First-principles data

formula & space group & functional & result \\
\hline
Ba2US6 & P42/nmc & r²SCAN+rVV10 & site moments (U) 1.87 μB \\
Ni6PdPt2 & P42/mnm & r2SCAN & site moments (Pd) 0.25 μB; site moments (Pt) 0.36 μB \\